| Formula | Space group | Method | Energy above hull [meV/atom] | Density [g/cm³] |
|---|---|---|---|---|
| orthorhombic RbSrVF6 | Imma | r2SCAN+U | 23 | 3.74 |